Calculated properties

r2SCAN meta-GGA run on tetragonal Cd2AuAlS4 in I-42m finished: net moment = 0.00 μB/formula unit
r2SCAN+U run on monoclinic VTcF6 in C2/m finished: magnetic moment per formula unit = 0.00 μB
GGA-PBE run on K4LiBO4 in I222 finished: magnetic moment = 0.00 μB/formula unit
r2SCAN meta-GGA run on orthorhombic Pt2MnIn in Pmmn finished: magnetic moment per formula unit = 0.00 μB
r2SCAN meta-GGA run on rhombohedral Hf4Zr8C8S5 in R3m finished: magnetic moment per formula unit = 0.00 μB
GGA-PBEsol run on tetragonal TaCoNi in I4mm finished: magnetic moment = 0.30 μB per formula unit
r2SCAN+U+rVV10 run on RbMgFe2Cl8 in C2/m finished: magnetic moment = 9.0 μB per formula unit
r2SCAN meta-GGA run on hexagonal CeRh3B2 in P6/mmm finished: total magnetic moment per formula unit = 0.93 μB
r2SCAN+rVV10 run on EuAc2O4Cl in P4/mmm finished: net moment = 0.00 μB/formula unit
r2SCAN+U run on schafarzikite-type NiSb2O4 finished: total magnetic moment = 0.00 μB per formula unit
r2SCAN+rVV10 run on Li3YS3 in R-3 finished: magnetic moment = 0.00 μB/formula unit
DFT-LDA run on hexagonal UPdGa in P-62m (remark: other calculations of this phase find no net moment) finished: net moment per formula unit = 2.01 μB
r2SCAN meta-GGA run on triclinic Li2Ca4Si4O13 in P-1 finished: net moment per formula unit = 0.00 μB
GGA-PBE run on orthorhombic HfNiAu3 in Pnma finished: net moment per formula unit = 0.00 μB
r2SCAN meta-GGA run on Na2MgSn in P63/mmc finished: magnetic moment = 0.00 μB/formula unit
GGA-PBEsol run on tetragonal CrRh4RuAl2 in P4/mmm (remark: another spin order may be lower) finished: net moment per formula unit = 2.30 μB
r2SCAN+rVV10 run on AgRhS2 in P21/m finished: net magnetic moment = 0.00 μB/formula unit
r2SCAN+rVV10 run on orthorhombic Ga2Al2GeSb2Te in P21212 finished: magnetic moment = 0.00 μB/formula unit
PBE+U run on monoclinic Li3Mn4NiO8 in C2/m (remark: another spin order may be lower) finished: net magnetic moment = 3.01 μB/formula unit
r2SCAN meta-GGA run on tetragonal Na4IrO4 in I4/m finished: net magnetic moment = 0.00 μB/formula unit
r2SCAN meta-GGA run on CaCu5-type YNi5 finished: magnetic moment = 1.89 μB/formula unit
r2SCAN meta-GGA run on tetragonal NpBi3 in I4/mmm finished: total magnetic moment per formula unit = 0.00 μB
r2SCAN meta-GGA run on trigonal AgScS2 in P-3m1 finished: net magnetic moment = 0.00 μB per formula unit
r2SCAN meta-GGA run on hexagonal MoRuP in P-62m finished: net magnetic moment = 0.26 μB/formula unit
r2SCAN+U run on trigonal LiAc3Co2O9 in P-3m1 finished: net moment = 0.00 μB/formula unit
HSE06 hybrid DFT run on γ-Li3PS4 finished: net moment per formula unit = 0.00 μB
GGA-PBE run on rhombohedral Co2Ni2Al3 in R-3m (remark: another spin order may be lower) finished: net magnetisation per formula unit = 2.59 μ_B
r2SCAN meta-GGA run on trigonal Cr2Ir3 in P-3m1 finished: magnetic moment = 0.00 μB per formula unit
optB86b-vdW run on double perovskite Cs2NaFeCl6 (remark: in its own antiferromagnetic order) finished: total spin moment per formula unit = 0.00 μB
r2SCAN+U run on MnFeO(PO4) in C2/c finished: magnetic moment = 0.00 μB/formula unit
LAK run on TiCrCN in R3m (remark: not the ground state) finished: magnetic moment = 2.50 μB per formula unit
r2SCANh run on tetragonal Li2GeP2 in I-42d finished: total magnetic moment = 0.00 μB per formula unit